Calculated properties

With PET-OMAD-S (machine-learned potential), we obtain for Cd8S6SeTe in R3m a lowest optical phonon at the zone centre (negative if imaginary) of 17.76 cm⁻¹. With HSE, we obtain for La2MgSiO6 in I4/m an energy of formation of -3.33 eV/atom.